| Crystal | Symmetry | Theory | Mean atoms-in-molecules (AIM) charge on Rb [e] | Mean atoms-in-molecules (AIM) charge on Ag [e] | Mean atoms-in-molecules (AIM) charge on Hg [e] | Mean atoms-in-molecules (AIM) charge on F [e] |
|---|---|---|---|---|---|---|
| Rb2AgHgF6 | Fm-3m | r2SCAN meta-GGA | 0.92 | 1.18 | 1.34 | -0.73 |